Computed values

With DFT-r2SCAN, we obtain for CaPdP2O7 in Imma (at 300 K) a κ$_L$ of 3.7 W/(m K), a κ$_{lat}$ without phonon-isotope scattering of 3.8 W/(m K), a lattice thermal conductivity κ$_L$ for 100 nm grains of 2.9 W/(m K), a phononic thermal diffusivity of 1.7 mm²/s, a volumetric specific heat at constant volume of 2.18 MJ/(m³ K) and a heat-capacity-weighted phonon–phonon linewidth in per cent of frequency of 1.7. With DFT-r2SCAN, we obtain for CoNi$_3$Si$_8$ in Pm-3m, #221 (calculated at 600 K) (remark: metallic, and in good metals electrons carry most of the heat; by r2SCAN, their part is 93 W/(m K) at 300 K; the lattice part leaves out scattering by electrons, so may be too high) a κ$_L$ of 17 W/(m K), a κ$_{lat}$ without phonon-isotope scattering of 18 W/(m K), a lattice thermal conductivity κ$_L$ for 100 nm grains of 13 W/(m K), a phononic thermal diffusivity of 5.5 mm²/s, a volumetric specific heat at constant volume of 3.10 MJ/(m³ K) and a heat-capacity-weighted phonon–phonon linewidth in per cent of frequency of 0.97. With DFT-r2SCAN, we obtain for Sr$_2$Re$_6$S$_{11}$ in R-3c, #167 (calculated at 300 K) a κ$_L$ of 2.0 W/(m K), a κ$_{lat}$ without phonon-isotope scattering of 2.0 W/(m K), a lattice thermal conductivity κ$_L$ for 100 nm grains of 1.3 W/(m K), a phononic thermal diffusivity of 1.1 mm²/s, a volumetric specific heat at constant volume of 1.83 MJ/(m³ K) and a heat-capacity-weighted phonon–phonon linewidth in per cent of frequency of 1.0. Calculations on ordered Mg$_{0.5}$Zn$_{0.5}$GeO$_3$ in C2/c, #15 (calculated at 600 K) with DFT-r2SCAN yield a κ$_L$ of 3.0 W/(m K), a κ$_{lat}$ without phonon-isotope scattering of 3.0 W/(m K), a lattice thermal conductivity κ$_L$ for 100 nm grains of 2.4 W/(m K), a phononic thermal diffusivity of 0.87 mm²/s, a volumetric specific heat at constant volume of 3.41 MJ/(m³ K) and a heat-capacity-weighted phonon–phonon linewidth in per cent of frequency of 4.0. With DFT-r2SCAN, we obtain for Li$_4$RhSbO$_6$ in C2, #5 (calculated at 300 K) a κ$_L$ of 3.5 W/(m K), a κ$_{lat}$ without phonon-isotope scattering of 3.5 W/(m K), a lattice thermal conductivity κ$_L$ for 100 nm grains of 2.7 W/(m K), a phononic thermal diffusivity of 1.0 mm²/s, a volumetric specific heat at constant volume of 3.36 MJ/(m³ K) and a heat-capacity-weighted phonon–phonon linewidth in per cent of frequency of 6.0. Calculations on Ca₂RuSbO₆ in P2₁/c (temp. 300 K) with DFT-r2SCAN yield a κ$_L$ along a of 6.5 W/(m K), a b-direction phonon thermal conductivity k$_{ph}$ of 6.7 W/(m K) and a κ$_L$,c of 6.1 W/(m K). Calculations on ordered MgSe$_{0.5}$S$_{0.5}$ in R-3m, #166 (calculated at 600 K) with DFT-r2SCAN yield a κ$_L$ along a of 2.7 W/(m K), a b-direction phonon thermal conductivity k$_{ph}$ of 2.7 W/(m K) and a κ$_L$,c of 2.7 W/(m K). Calculations on La(CN$_2$)F in Cmcm, #63 (calculated at 300 K) with DFT-r2SCAN yield a κ$_L$ of 3.0 W/(m K), a κ$_{lat}$ without phonon-isotope scattering of 3.0 W/(m K), a lattice thermal conductivity κ$_L$ for 100 nm grains of 2.4 W/(m K), a phononic thermal diffusivity of 1.3 mm²/s, a volumetric specific heat at constant volume of 2.28 MJ/(m³ K) and a heat-capacity-weighted phonon–phonon linewidth in per cent of frequency of 3.3. With DFT-r2SCAN, we obtain for Rb$_2$Cu$_2$TiS$_4$ in P4$_2$/mcm, #132 (calculated at 300 K) a κ$_L$ along a of 2.2 W/(m K), a b-direction phonon thermal conductivity k$_{ph}$ of 2.2 W/(m K) and a κ$_L$,c of 1.4 W/(m K). With r2SCAN+rVV10, we obtain for BiInTe$_2$ in R3m, #160 (calculated at 300 K) a κ$_L$ along a of 0.66 W/(m K), a b-direction phonon thermal conductivity k$_{ph}$ of 0.66 W/(m K) and a κ$_L$,c of 0.42 W/(m K). With r2SCAN+rVV10, we obtain for AgHg$_2$InTe$_4$ in I-42m, #121 (calculated at 300 K) a κ$_L$ along a of 0.68 W/(m K), a b-direction phonon thermal conductivity k$_{ph}$ of 0.68 W/(m K) and a κ$_L$,c of 0.55 W/(m K). Calculations on defect chalcopyrite CdAl$_2$S$_4$ (calculated at 300 K) with DFT-r2SCAN yield a κ$_L$ of 6.8 W/(m K), a κ$_{lat}$ without phonon-isotope scattering of 6.9 W/(m K), a lattice thermal conductivity κ$_L$ for 100 nm grains of 3.0 W/(m K), a phononic thermal diffusivity of 4.3 mm²/s, a volumetric specific heat at constant volume of 1.57 MJ/(m³ K) and a heat-capacity-weighted phonon–phonon linewidth in per cent of frequency of 1.1.